Calculated properties

At the DFT-HSE06 level, Mg3Zn4Se7 (R3m, No. 160) shows a unit cell volume (hexagonal axes) of 1029 Å³ and a number of formula units Z of 3. According to DFT-HSE06, HgSc2Se4 (P-42m, No. 111) has a unit cell volume of 209.7 Å³ and a number of formula units Z of 1. At the DFT-HSE06 level, SnO2 (Pnma, No. 62) shows a unit cell volume of 326.6 Å³, a number of formula units Z of 8 and a volume per atom of 13.61 Å³. According to DFT-PBE, rock-salt VH has a unit cell volume of 61.43 Å³ and a number of formula units Z of 4. At the revPBE level, GaSb shows a unit cell volume of 245.8 Å³, a number of atoms in the cell of 8 and a volume per atom of 30.73 Å³. At the DFT-r2SCAN level, ScBa2Cu3O7 (Pmmm) shows a unit cell volume of 165.9 Å³ and a number of formula units Z of 1. According to DFT-r2SCAN, Ti3RhNi2 (P4/mmm, No. 123) has a unit cell volume (Z = 1) of 82.88 Å³ and a volume per atom of 13.81 Å³. According to CHGNet 0.3.0 (machine-learned potential), Ti2CN (C2/m, No. 12) has a unit cell volume (16 atoms) of 157.9 Å³.